Computed values

Formula	Space group	Method	Vibrational entropy at 50 K [J/(mol K)]	Vibrational entropy at 100 K [J/(mol K)]	Vibrational entropy at 200 K [J/(mol K)]	Vibrational entropy at 298 K [J/(mol K)]	Vibrational entropy at 600 K [J/(mol K)]	Vibrational entropy at 1000 K [J/(mol K)]
ZnNi3O7	#148	r2SCAN+U	7	29	89	152	306	437
K2TcI6	P21/c	r2SCAN+rVV10	110.7	227.7	369.9	457.2	612.9	727.2